Simulation summary

We ran HSE06+SOC on hole-type charge carriers in monoclinic K2CdP2O7 in C2/c, monoclinic and found that its maximum power factor per unit relaxation time (PF/τ) at 300 K is 5.7 ×10¹⁰ W/(m K² s), its maximum power factor per unit relaxation time (PF/τ) at 600 K is 12 ×10¹⁰ W/(m K² s) and its maximum power factor per unit relaxation time (PF/τ) at 900 K is 14 ×10¹⁰ W/(m K² s).
We ran HSE06+SOC on electrons in KH4F5 in I41/a and found that its maximum power factor per unit relaxation time (PF/τ) at 300 K is 3.3 ×10¹⁰ W/(m K² s), its maximum power factor per unit relaxation time (PF/τ) at 600 K is 9.4 ×10¹⁰ W/(m K² s) and its maximum power factor per unit relaxation time (PF/τ) at 900 K is 17 ×10¹⁰ W/(m K² s).
When hole-type charge carriers in orthorhombic TiS5 in Cmcm, orthorhombic is calculated with HSE06+SOC, the maximum power factor per unit relaxation time (PF/τ) at 300 K is 11 ×10¹⁰ W/(m K² s), the maximum power factor per unit relaxation time (PF/τ) at 600 K is 11 ×10¹⁰ W/(m K² s) and the maximum power factor per unit relaxation time (PF/τ) at 900 K is 19 ×10¹⁰ W/(m K² s).
When conduction electrons in alpha-B6O is calculated with r2SCAN+SOC, the maximum power factor per unit relaxation time (PF/τ) at 300 K is 2.4 ×10¹⁰ W/(m K² s), the maximum power factor per unit relaxation time (PF/τ) at 600 K is 6.7 ×10¹⁰ W/(m K² s) and the maximum power factor per unit relaxation time (PF/τ) at 900 K is 12 ×10¹⁰ W/(m K² s).
When conduction electrons in rhombohedral BaNb2O3(AsO4)2 in R-3m, rhombohedral is calculated with HSE06+SOC, the maximum power factor per unit relaxation time (PF/τ) at 300 K is 18 ×10¹⁰ W/(m K² s), the maximum power factor per unit relaxation time (PF/τ) at 600 K is 43 ×10¹⁰ W/(m K² s) and the maximum power factor per unit relaxation time (PF/τ) at 900 K is 66 ×10¹⁰ W/(m K² s).
When holes in PbAs2O6 in P-31m is calculated with r2SCAN+SOC, the maximum power factor per unit relaxation time (PF/τ) at 300 K is 7.3 ×10¹⁰ W/(m K² s), the maximum power factor per unit relaxation time (PF/τ) at 600 K is 27 ×10¹⁰ W/(m K² s) and the maximum power factor per unit relaxation time (PF/τ) at 900 K is 54 ×10¹⁰ W/(m K² s).
We ran r2SCAN+SOC on hole-type charge carriers in tetragonal ordered Sr0.8Ca0.2S in I4/mmm, tetragonal and found that its maximum power factor per unit relaxation time (PF/τ) at 300 K is 8.2 ×10¹⁰ W/(m K² s), its maximum power factor per unit relaxation time (PF/τ) at 600 K is 25 ×10¹⁰ W/(m K² s) and its maximum power factor per unit relaxation time (PF/τ) at 900 K is 47 ×10¹⁰ W/(m K² s).
When hole-type charge carriers in triclinic BaAl2(P2O7)2 in P-1, triclinic is calculated with r2SCAN+SOC, the maximum power factor per unit relaxation time (PF/τ) at 300 K is 10 ×10¹⁰ W/(m K² s), the maximum power factor per unit relaxation time (PF/τ) at 600 K is 14 ×10¹⁰ W/(m K² s) and the maximum power factor per unit relaxation time (PF/τ) at 900 K is 14 ×10¹⁰ W/(m K² s).
When conduction electrons in triclinic SnS in P-1, triclinic is calculated with HSE06+SOC, the maximum power factor per unit relaxation time (PF/τ) at 300 K is 10 ×10¹⁰ W/(m K² s), the maximum power factor per unit relaxation time (PF/τ) at 600 K is 32 ×10¹⁰ W/(m K² s) and the maximum power factor per unit relaxation time (PF/τ) at 900 K is 55 ×10¹⁰ W/(m K² s).
When conduction electrons in monoclinic Zr3Pd4As4 in Pm, monoclinic is calculated with r2SCAN+SOC (remark: The undoped crystal's own electrons and holes change the coefficient by 10 μV/K or more up to 10²¹ per cm³ at 300 K, up to 10²¹ at 600 K and up to 10²¹ at 900 K, and the second set's often at heavier doping and lower temperature too. Those values, of which some even have their sign reversed, hang on the overlap, and on giving electrons and holes the same relaxation time. r2SCAN can close a real gap. HSE06 gives these bands no gap), the maximum power factor per unit relaxation time (PF/τ) at 300 K is 0.74 ×10¹⁰ W/(m K² s), the maximum power factor per unit relaxation time (PF/τ) at 600 K is 2.3 ×10¹⁰ W/(m K² s) and the maximum power factor per unit relaxation time (PF/τ) at 900 K is 2.3 ×10¹⁰ W/(m K² s).
When hole-type charge carriers in tetragonal CdBe4Te5 in I-4m2, tetragonal is calculated with HSE06+SOC, the maximum power factor per unit relaxation time (PF/τ) for Seebeck magnitudes ≥ 100 μV/K at 300 K is 5.3 ×10¹⁰ W/(m K² s).
When conduction electrons in orthorhombic PdSe2 is calculated with r2SCAN+SOC (remark: The undoped crystal's own electrons and holes change the coefficient by 10 μV/K or more up to 10²⁰ per cm³ at 300 K, up to 10²⁰ at 600 K and up to 10²⁰ at 900 K, and the second set's often at heavier doping and lower temperature too. Those values hang on the overlap, and on giving electrons and holes the same relaxation time. r2SCAN can close a real gap. HSE06 gives these bands a gap of 0.57 eV), the maximum power factor per unit relaxation time (PF/τ) for Seebeck magnitudes ≥ 100 μV/K at 300 K is 9.2 ×10¹⁰ W/(m K² s) and the maximum power factor per unit relaxation time (PF/τ) for Seebeck magnitudes ≥ 100 μV/K at 600 K is 24 ×10¹⁰ W/(m K² s).
We ran r2SCAN+SOC on conduction electrons in cubic PbSe2 in Pa-3, cubic (remark: The undoped crystal's own electrons and holes change the coefficient by 10 μV/K or more up to 10¹⁹ per cm³ at 600 K and up to 10²⁰ at 900 K, and the second set's often at heavier doping and lower temperature too. Those values, of which some even have their sign reversed, hang on the gap, and on giving electrons and holes the same relaxation time. r2SCAN usually makes a gap too narrow. HSE06 gives these bands a gap of 0.32 eV) and found that its maximum power factor per unit relaxation time (PF/τ) at 300 K is 26 ×10¹⁰ W/(m K² s), its maximum power factor per unit relaxation time (PF/τ) at 600 K is 39 ×10¹⁰ W/(m K² s) and its maximum power factor per unit relaxation time (PF/τ) at 900 K is 43 ×10¹⁰ W/(m K² s).
When conduction electrons in tetragonal MgHg2Cd2Se5 in I-4m2, tetragonal is calculated with HSE06+SOC, the maximum power factor per unit relaxation time (PF/τ) at 300 K is 1.2 ×10¹⁰ W/(m K² s), the maximum power factor per unit relaxation time (PF/τ) at 600 K is 3.2 ×10¹⁰ W/(m K² s) and the maximum power factor per unit relaxation time (PF/τ) at 900 K is 5.7 ×10¹⁰ W/(m K² s).
We ran r2SCAN+SOC on hole-type charge carriers in rhombohedral BaSr3Ca2Mo2O12 in R3m, rhombohedral and found that its maximum power factor per unit relaxation time (PF/τ) at 300 K is 27 ×10¹⁰ W/(m K² s), its maximum power factor per unit relaxation time (PF/τ) at 600 K is 43 ×10¹⁰ W/(m K² s) and its maximum power factor per unit relaxation time (PF/τ) at 900 K is 50 ×10¹⁰ W/(m K² s).
We ran HSE06+SOC on holes in kesterite Cu2ZnGeS4 in I-4 and found that its maximum power factor per unit relaxation time (PF/τ) at 300 K is 18 ×10¹⁰ W/(m K² s), its maximum power factor per unit relaxation time (PF/τ) at 600 K is 47 ×10¹⁰ W/(m K² s) and its maximum power factor per unit relaxation time (PF/τ) at 900 K is 75 ×10¹⁰ W/(m K² s).
We ran HSE06+SOC on conduction electrons in orthorhombic BaLa2O4 in Cmcm, orthorhombic and found that its maximum power factor per unit relaxation time (PF/τ) at 300 K is 3.7 ×10¹⁰ W/(m K² s), its maximum power factor per unit relaxation time (PF/τ) at 600 K is 10 ×10¹⁰ W/(m K² s) and its maximum power factor per unit relaxation time (PF/τ) at 900 K is 18 ×10¹⁰ W/(m K² s).
When conduction electrons in cubic PtAsP in P213, cubic is calculated with HSE06+SOC, the maximum power factor per unit relaxation time (PF/τ) for Seebeck magnitudes ≥ 100 μV/K at 300 K is 6.4 ×10¹⁰ W/(m K² s).
We ran HSE06+SOC on holes in CuAuSe4 in P21/m and found that its maximum power factor per unit relaxation time (PF/τ) at 300 K is 4.8 ×10¹⁰ W/(m K² s).
When conduction electrons in double perovskite Ba2CaTeO6 is calculated with r2SCAN+SOC, the maximum power factor per unit relaxation time (PF/τ) for Seebeck magnitudes ≥ 100 μV/K at 600 K is 7.5 ×10¹⁰ W/(m K² s) and the maximum power factor per unit relaxation time (PF/τ) for Seebeck magnitudes ≥ 100 μV/K at 900 K is 15 ×10¹⁰ W/(m K² s).
When conduction electrons in orthorhombic CsCuZrSe3 in Cmcm, orthorhombic is calculated with r2SCAN+SOC (remark: The undoped crystal's own electrons and holes change the coefficient by 10 μV/K or more up to 10¹⁹ per cm³ at 600 K and up to 10²⁰ at 900 K, and the second set's often at heavier doping and lower temperature too. Those values hang on the gap, and on giving electrons and holes the same relaxation time. r2SCAN usually makes a gap too narrow. HSE06 gives these bands a gap of 0.95 eV), the maximum power factor per unit relaxation time (PF/τ) at 300 K is 24 ×10¹⁰ W/(m K² s), the maximum power factor per unit relaxation time (PF/τ) at 600 K is 40 ×10¹⁰ W/(m K² s) and the maximum power factor per unit relaxation time (PF/τ) at 900 K is 50 ×10¹⁰ W/(m K² s).
When conduction electrons in orthorhombic CuPtPS2 in Cmc21, orthorhombic is calculated with r2SCAN+SOC (remark: The undoped crystal's own electrons and holes change the coefficient by 10 μV/K or more up to 10¹⁹ per cm³ at 300 K, up to 10²⁰ at 600 K and up to 10²⁰ at 900 K, and the second set's often at heavier doping and lower temperature too. Those values hang on the gap, and on giving electrons and holes the same relaxation time. r2SCAN usually makes a gap too narrow. HSE06 gives these bands a gap of 0.71 eV), the maximum power factor per unit relaxation time (PF/τ) at 300 K is 19 ×10¹⁰ W/(m K² s), the maximum power factor per unit relaxation time (PF/τ) at 600 K is 50 ×10¹⁰ W/(m K² s) and the maximum power factor per unit relaxation time (PF/τ) at 900 K is 71 ×10¹⁰ W/(m K² s).
We ran r2SCAN+SOC on electrons in ZnSb2F8 in C2/m and found that its maximum power factor per unit relaxation time (PF/τ) for Seebeck magnitudes ≥ 100 μV/K at 300 K is 16 ×10¹⁰ W/(m K² s).
We ran HSE06+SOC on hole-type charge carriers in orthorhombic Al2SnO4 in Ama2, orthorhombic and found that its maximum power factor per unit relaxation time (PF/τ) at 300 K is 17 ×10¹⁰ W/(m K² s), its maximum power factor per unit relaxation time (PF/τ) at 600 K is 27 ×10¹⁰ W/(m K² s) and its maximum power factor per unit relaxation time (PF/τ) at 900 K is 31 ×10¹⁰ W/(m K² s).